DFT results

Al_Si in O₂Si in Ibam was studied in the study of a defect in DD-RSH-CAM (with r2SCAN's lattice and size correction), where its DD-RSH-CAM donor transition level below the conduction band minimum equals 8.69 eV, its DD-RSH-CAM acceptor ionisation energy of the defect, measured from the valence band edge equals 3.66 eV and its depth of the deepest CTL from the closest band edge (DD-RSH-CAM functional) equals 3.66 eV. Within the study of a defect in DD-RSH-CAM (with r2SCAN+rVV10's lattice and size correction), interstitial S in HgZn3Te4 in Pmn21 is found to have a DD-RSH-CAM donor transition level below the conduction band minimum of 1.94 eV, a DD-RSH-CAM acceptor ionisation energy of the defect, measured from the valence band edge of 1.73 eV and a depth of the deepest CTL from the closest band edge (DD-RSH-CAM functional) of 0.36 eV. Agᵢ in BaIn₂O₄ in P2₁/c was studied in the study of a defect in DD-RSH-CAM (in r2SCAN's lattice), where its DD-RSH-CAM donor transition level below the conduction band minimum equals 0.19 eV, its DD-RSH-CAM acceptor ionisation energy of the defect, measured from the valence band edge equals 3.73 eV and its depth of the deepest CTL from the closest band edge (DD-RSH-CAM functional) equals 1.20 eV.